First-principles data

KCuTe2 (P4/nmm) by r2SCAN+rVV10 => lowest zone-centre optical mode frequency 24 cm⁻¹, maximum zone-center phonon frequency without the nonanalytic correction 161 cm⁻¹
In₂Te₂BrCl (#6) by r2SCAN+rVV10 => lowest zone-centre optical mode frequency 20 cm⁻¹, highest zone-centre phonon wavenumber with the longitudinal-optical (LO) correction 341 cm⁻¹
GaSb by r2SCAN+rVV10 => lowest zone-centre optical mode frequency 227 cm⁻¹, highest zone-centre phonon wavenumber with the longitudinal-optical (LO) correction 235 cm⁻¹, average frequency of the IR-active modes 227 cm⁻¹
PtZr₄Si₄ (#12) by r²SCAN => lowest zone-centre optical mode frequency 105 cm⁻¹, maximum zone-center phonon frequency without the nonanalytic correction 425 cm⁻¹
Li2SiF6 (P321) by r2SCAN+rVV10 => lowest zone-centre optical mode frequency 97 cm⁻¹, highest zone-centre phonon wavenumber with the longitudinal-optical (LO) correction 852 cm⁻¹
BeLiF₃ (#9) by r2SCAN+rVV10 => lowest zone-centre optical mode frequency 84 cm⁻¹, highest zone-centre phonon wavenumber with the longitudinal-optical (LO) correction 1094 cm⁻¹
NaGe₃P₃ (#26) by r2SCAN+rVV10 => lowest zone-centre optical mode frequency 47 cm⁻¹, highest zone-centre phonon wavenumber with the longitudinal-optical (LO) correction 403 cm⁻¹
SnRb₂Br₂Cl₂ (#139) by r2SCAN+rVV10 => lowest zone-centre optical mode frequency 20 cm⁻¹, highest zone-centre phonon wavenumber with the longitudinal-optical (LO) correction 229 cm⁻¹, average frequency of the IR-active modes 38 cm⁻¹
AuNa₅Se₁₂ (#4) by r2SCAN+rVV10 => lowest zone-centre optical mode frequency 20 cm⁻¹, highest zone-centre phonon wavenumber with the longitudinal-optical (LO) correction 266 cm⁻¹
In2TeSeCl2 (Cm) by r2SCAN+rVV10 => lowest zone-centre optical mode frequency 33 cm⁻¹, highest zone-centre phonon wavenumber with the longitudinal-optical (LO) correction 311 cm⁻¹